First-principles data

With r²SCAN+rVV10 with HSE06 band edges, we obtain for Si on Ga's site in MgGa2SnAs4 [I-42m] (in the growth that favours it most) a formation energy (EF = Eg/2) of 0.20 eV.
Calculations on Y3Bi2S [P-3m1, trigonal] with r²SCAN+rVV10 yield a bandgap calculated with spin–orbit coupling (SOC) of 0.00 eV.
Calculations on MoSn2 [Fddd, orthorhombic] with DFT-LDA yield a mean density of states in a window of roughly ±0.4 eV centred on EF of 0.530 states/eV per atom.
Calculations on K5NpO5 [C2, monoclinic] with r²SCAN yield a calculated direct band gap of 0.60 eV and a bandgap calculated with spin–orbit coupling (SOC) of 0.51 eV.
Calculations on MgPt4CuGa2 [R-3m, rhombohedral] with r²SCAN yield an imaginary dielectric function ε2 (interband only) at 3 eV of 9.7 and an imaginary dielectric function ε2 (interband only) at 5 eV of 6.4.
Calculations on CB electrons in BiO(NO3) [Aem2, orthorhombic] with HSE06+SOC yield a peak thermoelectric power factor per relaxation time at 300 K of 12 ×10¹⁰ W/(m K² s), a peak thermoelectric power factor per relaxation time at 600 K of 20 ×10¹⁰ W/(m K² s) and a peak thermoelectric power factor per relaxation time at 900 K of 29 ×10¹⁰ W/(m K² s).
With r²SCAN, we obtain for YIn2ScO6 [P1] (on the lattice of La2YScO6) a wavenumber of the lowest-lying optical phonon at the Brillouin zone centre (negative if imaginary) of 29.15 cm-1, an orientationally averaged electronic relative permittivity εr,∞ of 4.479 and a direction-averaged n(0) of 2.116.
Calculations on ordered Bi2Se1.5Te1.5 [R3m, rhombohedral] (uniaxial [11-20] strain of +2.4%) with HSE06+D3 yield a mean strain normal to the load axis of -0.788 %.
With r²SCAN, we obtain for LaYMg2 [P4/mmm] a product of resistivity and electron mean free path along the least favourable axis of 22.0 ×10⁻¹⁶ Ω m² and a spin polarisation of the current of 4 %.
Calculations on CaSc3Al8 [R3m, rhombohedral] with r²SCAN yield an unscreened free-carrier plasma energy ħω_p of 3.58 eV, a minimum unscreened ħω_p over polarizations of 3.32 eV, a lowest bulk plasmon energy of 14.58 eV, a solar-weighted absorptance of an optically thick sample of 40 %, a T_vis of a 10 nm film of 16 % and a width of the hyperbolic region of 0.00 eV.
With r²SCAN+rVV10, we obtain for TaNi2TeSe2 [P2_1/m, monoclinic] a CIELAB lightness L* of 68, an a* (CIELAB colour) of 0.00, a b* coordinate in CIELAB colour space of -2 and a CIELAB chroma C* of 2.
Calculations on Pd8CuAu3 [P1, triclinic] with r²SCAN yield a product of resistivity and electron mean free path along the least favourable axis of 13.1 ×10⁻¹⁶ Ω m² and a spin polarisation of the current of 34 %.
With HSE, we obtain for the O self-interstitial in alpha-Li5AlO4 (remark: further charges may be stable) a (1+/0) charge transition level above the VBM of 0.42 eV, a (1+/0) charge transition level below the CBM of 6.21 eV, a (0/2-) charge transition level above the VBM of 3.97 eV and a (0/2-) charge transition level below the CBM of 2.66 eV.
With r²SCAN+rVV10, we obtain for Cs3NaU3Se8 [R-3m] an in-plane electron effective mass m*ab of 3.1 mₑ.
With r²SCAN+U, we obtain for Cs3Co2F9 [C2/c] a bulk modulus K of 24 GPa.
Calculations on monoclinic HfO2(10-1) covered by D03 LaMg3(100) with r²SCAN+rVV10 with HSE06 band edges (remark: this method failed a lab check: a barrier's change between two metals on one substrate) yield an n-type Schottky barrier height of 1.17 eV and a p-type Schottky barrier height of 4.49 eV.